DFT results

crystal & symmetry & functional & Fröhlich-model mass m* of valence-band holes [m_0] & electron effective mass in the Fröhlich model [m_0] \\
\hline
half-Heusler TiCoSb & F-43m & DFT-r2SCAN & 1.3 & 2.0 \\